Compound & Space group & Theory & Maximum instantaneous local moment along a single axis (DMFT) [μ_B] & Largest persistent on-site moment along one axis in the paramagnetic DMFT solution [μ_B] & Paramagnetic DMFT band gap [eV] \\
\hline
Ca3Mn3N5 & No. 2 & PBEsol+DMFT at 600 K, paramagnetic & 4.21 & 4.09 & 0.0 \\